When a neutral oxygen-site vacancy (V_O) in orthorhombic bismuth metasilicate (#36) is calculated with r2SCANh, the M_tot(with vacancy) − M_tot(pristine) is 0.00 μ_B.
We ran r2SCAN+D3(BJ) on C18H12Br4 (#2) (8 GPa) and found that its lowest Γ-point phonon frequency excluding acoustic modes (imaginary reported as negative) is 65.27 1/cm.
We ran r2SCAN+rVV10 on PtNi2S6 (#12) (300 K) and found that its frequency ω at which the normalized cumulative κL of 100 nm grains reaches 50% is 102 1/cm and its frequency ω at which the normalized cumulative κL of 100 nm grains reaches 90% is 182 1/cm.
When VCl3·6H2O (#14) is calculated with r2SCAN+U+rVV10, the theoretical electronic band gap is 1.8 eV.
We ran r2SCAN+U on BaLuFe4O7 (P21) and found that its mh* (∥ b) is 17 m_0 and its mh* (12° from a) is 43 m_0.
We ran DFT-HSE06 on AcLa2Tl3S6 (#12) and found that its theoretical smallest direct gap is 3.00 eV, its theoretical energy gap including spin-orbit interaction is 2.64 eV and its theoretical SOC-corrected minimum direct gap is 2.85 eV.
We ran DFT-PBEsol on BiNi4In4Sb3 (#215) and found that its lowest Γ-point phonon frequency excluding acoustic modes (imaginary reported as negative) is 57.63 1/cm.
We ran PBE0 on Zr3CoBa2F20 (#1) and found that its theoretical electronic band gap is 3.8 eV.
When C6H11N2O4P (#2) is calculated with r2SCAN+rVV10 shifted to the HSE06 gap, the threshold energy for direct absorption of 1 per micrometer is 5.06 eV, the theoretical energy difference ΔE (absorption onset minus band gap) is 0.20 eV, the threshold energy for direct absorption of 10 per micrometer is 5.07 eV, the α_direct at λ = 589 nm is 0.00 per μm and the ideal solar cell efficiency η (thickness L = 0.5 μm, direct absorption) is 0.0 %.
We ran DFT-HSE06 on the (111) face of MgCa3Te4 (#123) (terminated by CaTe over CaTe and MgTe, from the bulk band edges) and found that its surface IP is 4.9 eV.
When ZrTiSb (I4/mmm) is calculated with DFT-r2SCAN, the bulk elastic modulus is 119 GPa.
When ZnAuNiY (#160) (+2.25% biaxial strain in (0001), no Poisson relaxation) is calculated with SevenNet-l3i5 (machine-learned potential), the lowest Γ-point phonon frequency excluding acoustic modes (imaginary reported as negative) is 88.93 1/cm.
We ran DFT-r2SCAN on GaRbH4 (#216) (-0.5% biaxial strain parallel to (111)) and found that its lowest Γ-point phonon frequency excluding acoustic modes (imaginary reported as negative) is 14.48 1/cm, its mean high-frequency relative permittivity is 2.527, its directionally averaged long-wavelength refractive index is 1.589 and its optical birefringence (extraordinary minus ordinary) is 0.000.
When AlLiNa2As2 (#72) is calculated with DFT-r2SCAN, the mh* (∥ c) is 0.67 m_0, the mh* (∥ a) is 0.72 m_0 and the mh* (∥ b) is 3.1 m_0.
When antimony on the tin site (Sb_Sn) in Sn2BaO3 (#15) is calculated with r2SCAN with HSE06 band edges (remark: further charges may be stable), the FWHM at 300 K of the luminescence from hole capture by a centre of charge 0 is 0.37 eV.
When Zn2K2Te2S (#12) is calculated with r2SCAN+rVV10 shifted to the HSE06 gap, the long-wavelength index of refraction is 2.33, the clamped-ion dielectric permittivity ε(∞) is 5.45, the optical constant n at 589 nm is 2.51, the long-wavelength Δn is 0.120, the birefringence Δn at 589 nm is 0.190 and the threshold energy for direct absorption of 1 per micrometer is 2.70 eV.
When Ga3RhY2 (#8) is calculated with DFT-HSE06, the theoretical electronic band gap is 0.0 eV.
We ran DFT-r2SCAN on AcBeKF6 (#11) and found that its magnitude of e²qQ/h at the Be site is 0.049 MHz, its max. NQR freq. (Be) is 0.028 MHz, its actinium electric field gradient (Vzz) is -25.1 ×10²¹ V/m² and its ηQ(Ac) is 0.21.
We ran DFT-r2SCAN on NbSi (Cmcm) and found that its intensity reflection coefficient at 450 nm is 45 %, its intensity reflection coefficient at 550 nm is 51 %, its intensity reflection coefficient at 633 nm is 52 % and its intensity reflection coefficient at 650 nm is 52 %.
We ran SevenNet-l3i5 (machine-learned potential) on SnVO2 (#166) and found that its elastic tensor component C44 is 24.74 GPa and its Hill-averaged Poisson ratio is 0.394.
When AuBaAs (#187) is calculated with DFT (LDA), the lowest Γ-point phonon frequency excluding acoustic modes (imaginary reported as negative) is 64.19 1/cm.
We ran DFT-r2SCAN on barium hexafluorostannate (#225) and found that its rate of change of the band gap with pressure is 96.8 meV/GPa, its theoretical hydrostatic deformation potential of the gap (dE_g/dlnV) is -4.19 eV, its theoretical change in the smallest direct energy gap per unit volumetric strain is -4.19 eV and its bulk modulus under hydrostatic loading is 43.3 GPa.
When zinc blende manganese(II) telluride is calculated with HSE06+D3, the theoretical electronic band gap is 2.8 eV. Measurements on MnTe (zincblende, F-43m) find a band gap of 3.18 eV (film, 10 K).
We ran DFT-HSE06 on Mo3WSe4S4 (#187) and found that its theoretical electronic band gap is 0.9 eV.